With r2SCAN+rVV10, we obtain for Y3AlS (No. 62) a unit cell volume (20 atoms) of 504.0 Å³.
With r2SCAN, we obtain for LiBaMgAlSiN4 (No. 82) a unit cell volume (Z = 8) of 887.8 Å³.
With MACE-MPA-0 (machine-learned potential), we obtain for Sc2AlGaO6 (No. 8) a unit cell volume of 226.5 Å³ and a number of formula units Z of 2.
Calculations on HfSiAs (No. 129) with r2SCAN yield a unit cell volume of 105.7 Å³ and a number of formula units Z of 2.
Calculations on HfCu2 (I4/mmm) with r2SCAN yield a unit cell volume of 88.71 Å³ and a number of atoms in the cell of 6.
Calculations on IrPt2NiSi2 (R-3m) with PET-MAD-S 1.6 (machine-learned potential) yield a unit cell volume (hexagonal axes) of 268.2 Å³ and a number of atoms in the cell of 18.
With LDA, we obtain for Cu6In2N (No. 225) a unit cell volume (Z = 4) of 448.4 Å³.
Calculations on SnSO (No. 198) with vdW-DF3-opt1 yield a unit cell volume of 189.9 Å³, a number of atoms in the cell of 12 and a volume per atom of 15.83 Å³.
Calculations on Ba2BeN2 (I4/mmm) with r2SCAN yield a unit cell volume of 204.5 Å³ and a number of atoms in the cell of 10.
Calculations on TaMoSi2 (No. 25) with PBEsol yield a unit cell volume of 60.03 Å³ and a number of atoms in the cell of 4.
Calculations on Na2HgSe2 (Ibam) with r2SCAN+rVV10 yield a unit cell volume (20 atoms) of 514.4 Å³.
Calculations on FeIr2Ni8 (No. 12) with MACE-MPA-0 (machine-learned potential) yield a unit cell volume of 259.5 Å³ and a number of formula units Z of 2.
With SCAN, we obtain for NaMoO3 (No. 63) a unit cell volume of 240.8 Å³ and a number of atoms in the cell of 20.
With r2SCAN+D3(BJ)-ATM, we obtain for ZrTiHf2O8 (C222) a unit cell volume (24 atoms) of 321.0 Å³.
Calculations on IrCo (No. 166) with PBE (remark: not the ground state) yield a unit cell volume (hexagonal axes) of 77.52 Å³ and a number of formula units Z of 3.
With PBEsol, we obtain for ferroelectric sodium nitrite a unit cell volume of 106.1 Å³ and a number of atoms in the cell of 8.